DFT results

Formula	Symmetry	Case	Theory	Remark	Result	observed
Si₂Te	No. 63	-	r2SCAN+rVV10	-	shear modulus 21.5 GPa; Young's modulus 54.3 GPa; Poisson ratio 0.26; density 3.93 g/cm³; hydrostatic bulk modulus 32.8 GPa; universal anisotropy index 4.3	-
ZnSr₄Si₃	No. 25	-	r2SCAN	-	theoretical band gap 0.0 eV	-
NpMnLi₂Cl₈	No. 10	-	r2SCAN+U+rVV10	-	volume 23 Å³/atom	-
ZnAgCa₄	No. 123	-	PBEsol	-	lowest optical phonon at the zone centre (negative if imaginary) 47.89 cm⁻¹; resistivity from phonons at 300 K (in the basal plane) 20.25 μΩ cm; resistivity from phonons at 300 K (along c) 16.04 μΩ cm; electron-phonon coupling constant λ 0.274; electrons' mean free path at 300 K 8.910 nm	-
CaGeSiO5	C2/c	Ge on Si's site, in the growth that favours it most	r2SCAN with HSE06 band edges	-	formation energy with Fermi level at valence band top (charge 0) 0.23 eV; formation energy with Fermi level at valence band top (charge -2) 11.92 eV	-
RuTaP	No. 62	-	r2SCAN	-	elastic constant (C44) 141 GPa; elastic constant (C55) 139 GPa; elastic constant (C66) 126 GPa	-
Ca2Bi	I4/mmm	-	r2SCAN	-	energy of the cheapest swap of two unlike atoms 3.56 eV	-
Nb₇P₄	No. 12	-	r2SCAN	-	elastic constant (C11) 343 GPa; elastic constant (C12) 146 GPa; elastic constant (C13) 151 GPa; elastic constant (C22) 330 GPa; elastic constant (C23) 141 GPa; elastic constant (C33) 350 GPa	-
PdHf₂	No. 139	-	r2SCAN	-	lowest optical phonon at the zone centre (negative if imaginary) 111.3 cm⁻¹	-
FeAsSe	No. 4	-	r2SCAN	-	energy above hull 62 meV/atom; cohesive energy 3.58 eV/atom; density 7.37 g/cm³	FeAsSe (arsenopyrite type, P21/c): density 7.24 g/cm³ (298 K, X-ray density)
SiGe (Ge content 90.625%)/GaAs heterojunction (substrate: GaAs(110))	-	-	HSE06+SOC	-	hole barrier from the first layer into the second 0.533 eV; theoretical first layer's gap 0.745 eV; theoretical second layer's gap 1.30 eV	-
AlB2-type magnesium diboride	-	n-type conduction	r2SCAN+SOC	The undoped crystal's own electrons and holes change the coefficient by 10 μV/K or more up to 10²¹ per cm³ at 300 K, up to 10²¹ at 600 K and up to 10²¹ at 900 K, and the second set's often at heavier doping and lower temperature too. Those values, of which some even have their sign reversed, hang on the overlap, and on giving electrons and holes the same relaxation time. r2SCAN can close a real gap. HSE06 gives these bands no gap	Seebeck coefficient at 900 K (doping 1e+18 per cm³) 8 μV/K; Seebeck coefficient at 900 K (doping 1e+19 per cm³) 8 μV/K; Seebeck coefficient at 900 K (doping 1e+20 per cm³) 8 μV/K; Seebeck coefficient at 900 K (doping 1e+21 per cm³) 8 μV/K	-
beryllium selenide	No. 136	-	r2SCAN	-	electrons per atom (filled shells, Se 4p) 4.4; band centre from the valence band top (filled shells, Se 4p) -2.73 eV	-
AgSr	No. 63	-	r2SCAN	-	resistivity times mean free path along worst axis 23.0 ×10⁻¹⁶ Ω m²	-
Rb₂TeS₂	No. 36	-	HSE06	-	theoretical least direct gap 1.99 eV; theoretical band gap with spin-orbit coupling 1.90 eV; theoretical least direct gap with spin-orbit coupling 1.95 eV	-
Ga₃InCo₂Y₄	No. 8	[010] axis strained by +3%, remaining dimensions unchanged	LDA	-	theoretical band gap 0.0 eV	-